According to rev-vdW-DF2, Bi₂Si₃S₉ in P6₃/m has a volume of the conventional unit cell of 727.6 Å³, a number of atoms in the cell of 28 and a volume per atom of 25.98 Å³.
According to r2SCAN+rVV10, Pt₃CTe in P2/m has a volume of the conventional unit cell of 1087 Å³ and a number of formula units Z of 12.